Simulation summary

With rVV10, we obtain for Tl2Te in C2/c a cell volume V (Z = 44) of 4636 Å³.
Calculations on the cesium manganese vanadium fluoride CsMnVF$_{6}$ in P312, No. 149 with SevenNet-0 (machine-learned potential) yield a volume of the unit cell of 178.7 Å³, a number of atoms in the cell of 9 and a volume per atom of 19.85 Å³.